Simulation summary

* monoclinic La3Zn2Ge4 [C2/m]: r2SCAN interband part of Im ε(ω) at a photon energy of 0.5 eV 35, interband part of Im ε(ω) at a photon energy of 0.75 eV 34, interband part of Im ε(ω) at a photon energy of 1 eV 30, interband part of Im ε(ω) at a photon energy of 1.25 eV 28, interband part of Im ε(ω) at a photon energy of 1.5 eV 26, interband part of Im ε(ω) at a photon energy of 2 eV 21
* ZrSn3 [Cmcm]: r2SCAN interband part of Im ε(ω) at a photon energy of 0.5 eV 103, interband part of Im ε(ω) at a photon energy of 0.75 eV 55, interband part of Im ε(ω) at a photon energy of 1 eV 43, interband part of Im ε(ω) at a photon energy of 1.25 eV 37, interband part of Im ε(ω) at a photon energy of 1.5 eV 33, interband part of Im ε(ω) at a photon energy of 2 eV 32
* orthorhombic ScRhGa4 [Cmcm]: r2SCAN interband part of Im ε(ω) at a photon energy of 0.5 eV 50, interband part of Im ε(ω) at a photon energy of 0.75 eV 50, interband part of Im ε(ω) at a photon energy of 1 eV 40, interband part of Im ε(ω) at a photon energy of 1.25 eV 31, interband part of Im ε(ω) at a photon energy of 1.5 eV 31, interband part of Im ε(ω) at a photon energy of 2 eV 27
* rhombohedral Sc4MgPdCu2 [R-3m]: r2SCAN interband part of Im ε(ω) at a photon energy of 0.5 eV 76, interband part of Im ε(ω) at a photon energy of 0.75 eV 44, interband part of Im ε(ω) at a photon energy of 1 eV 22, interband part of Im ε(ω) at a photon energy of 1.25 eV 15, interband part of Im ε(ω) at a photon energy of 1.5 eV 12, interband part of Im ε(ω) at a photon energy of 2 eV 11
* Mn3Co4Ga [I4/mmm]: r2SCAN interband part of Im ε(ω) at a photon energy of 3 eV 27, interband part of Im ε(ω) at a photon energy of 5 eV 6.7
* orthorhombic Sc7Au3N2 [Cmmm]: r2SCAN interband part of Im ε(ω) at a photon energy of 3 eV 7.5, interband part of Im ε(ω) at a photon energy of 5 eV 8.9
* hexagonal Y3Ni2IrIn3 [P-62m]: r2SCAN interband part of Im ε(ω) at a photon energy of 3 eV 11, interband part of Im ε(ω) at a photon energy of 5 eV 7.1
* orthorhombic Ba3Zn3Ge2 [Cmcm]: r2SCAN interband part of Im ε(ω) at a photon energy of 3 eV 9.3, interband part of Im ε(ω) at a photon energy of 5 eV 5.7
* Zr2RuAl3 [R-3m]: r2SCAN interband part of Im ε(ω) at a photon energy of 0.5 eV 80, interband part of Im ε(ω) at a photon energy of 0.75 eV 55, interband part of Im ε(ω) at a photon energy of 1 eV 44, interband part of Im ε(ω) at a photon energy of 1.25 eV 34, interband part of Im ε(ω) at a photon energy of 1.5 eV 26, interband part of Im ε(ω) at a photon energy of 2 eV 19
* tetragonal Sr3Zn2In [P4/mmm]: r2SCAN interband part of Im ε(ω) at a photon energy of 3 eV 4.1, interband part of Im ε(ω) at a photon energy of 5 eV 4.7
* rhombohedral La2Pt15Ag2 [R-3m]: r2SCAN interband part of Im ε(ω) at a photon energy of 0.5 eV 123, interband part of Im ε(ω) at a photon energy of 0.75 eV 64, interband part of Im ε(ω) at a photon energy of 1 eV 43, interband part of Im ε(ω) at a photon energy of 1.25 eV 37, interband part of Im ε(ω) at a photon energy of 1.5 eV 30, interband part of Im ε(ω) at a photon energy of 2 eV 20
* trigonal Ca3Pd9B2Bi [P-3m1]: r2SCAN interband part of Im ε(ω) at a photon energy of 3 eV 7.9, interband part of Im ε(ω) at a photon energy of 5 eV 4.9
* monoclinic Pd5Si [Cm]: r2SCAN interband part of Im ε(ω) at a photon energy of 0.5 eV 45, interband part of Im ε(ω) at a photon energy of 0.75 eV 43, interband part of Im ε(ω) at a photon energy of 1 eV 35, interband part of Im ε(ω) at a photon energy of 1.25 eV 29, interband part of Im ε(ω) at a photon energy of 1.5 eV 24, interband part of Im ε(ω) at a photon energy of 2 eV 16
* cubic GaZr4S8 [F-43m]: r2SCAN interband part of Im ε(ω) at a photon energy of 3 eV 8.9, interband part of Im ε(ω) at a photon energy of 5 eV 4.5
* orthorhombic Ca2Al3 [Fdd2]: r2SCAN interband part of Im ε(ω) at a photon energy of 3 eV 9.5, interband part of Im ε(ω) at a photon energy of 5 eV 4.5
* cubic SrPt4Tl [F-43m]: r2SCAN interband part of Im ε(ω) at a photon energy of 3 eV 22, interband part of Im ε(ω) at a photon energy of 5 eV 6.4
* Pt5Ga3 [Cmmm]: r2SCAN interband part of Im ε(ω) at a photon energy of 0.5 eV 19, interband part of Im ε(ω) at a photon energy of 0.75 eV 23, interband part of Im ε(ω) at a photon energy of 1 eV 25, interband part of Im ε(ω) at a photon energy of 1.25 eV 27, interband part of Im ε(ω) at a photon energy of 1.5 eV 24, interband part of Im ε(ω) at a photon energy of 2 eV 19
* orthorhombic LaAgSn2 [Cmcm]: r2SCAN interband part of Im ε(ω) at a photon energy of 0.5 eV 73, interband part of Im ε(ω) at a photon energy of 0.75 eV 53, interband part of Im ε(ω) at a photon energy of 1 eV 32, interband part of Im ε(ω) at a photon energy of 1.25 eV 26, interband part of Im ε(ω) at a photon energy of 1.5 eV 23, interband part of Im ε(ω) at a photon energy of 2 eV 19
* Ta2NbB2 [P4/mbm]: r2SCAN interband part of Im ε(ω) at a photon energy of 0.5 eV 36, interband part of Im ε(ω) at a photon energy of 0.75 eV 33, interband part of Im ε(ω) at a photon energy of 1 eV 34, interband part of Im ε(ω) at a photon energy of 1.25 eV 35, interband part of Im ε(ω) at a photon energy of 1.5 eV 28, interband part of Im ε(ω) at a photon energy of 2 eV 23
* monoclinic Zr4Zn2In5 [P2/m]: r2SCAN interband part of Im ε(ω) at a photon energy of 0.5 eV 47, interband part of Im ε(ω) at a photon energy of 0.75 eV 34, interband part of Im ε(ω) at a photon energy of 1 eV 32, interband part of Im ε(ω) at a photon energy of 1.25 eV 29, interband part of Im ε(ω) at a photon energy of 1.5 eV 28, interband part of Im ε(ω) at a photon energy of 2 eV 22
* TaPd8Al2 [Immm]: r2SCAN interband part of Im ε(ω) at a photon energy of 3 eV 20, interband part of Im ε(ω) at a photon energy of 5 eV 6.3
* tetragonal NbRh5Ga4 [P4/mmm]: r2SCAN interband part of Im ε(ω) at a photon energy of 0.5 eV 37, interband part of Im ε(ω) at a photon energy of 0.75 eV 25, interband part of Im ε(ω) at a photon energy of 1 eV 27, interband part of Im ε(ω) at a photon energy of 1.25 eV 30, interband part of Im ε(ω) at a photon energy of 1.5 eV 28, interband part of Im ε(ω) at a photon energy of 2 eV 19
* Zr2GaBi3 [P-4m2]: r2SCAN interband part of Im ε(ω) at a photon energy of 0.5 eV 35, interband part of Im ε(ω) at a photon energy of 0.75 eV 26, interband part of Im ε(ω) at a photon energy of 1 eV 26, interband part of Im ε(ω) at a photon energy of 1.25 eV 17, interband part of Im ε(ω) at a photon energy of 1.5 eV 20, interband part of Im ε(ω) at a photon energy of 2 eV 20
* hexagonal Ni6CuZn [P-6m2]: r2SCAN interband part of Im ε(ω) at a photon energy of 0.5 eV 98, interband part of Im ε(ω) at a photon energy of 0.75 eV 64, interband part of Im ε(ω) at a photon energy of 1 eV 43, interband part of Im ε(ω) at a photon energy of 1.25 eV 28, interband part of Im ε(ω) at a photon energy of 1.5 eV 22, interband part of Im ε(ω) at a photon energy of 2 eV 18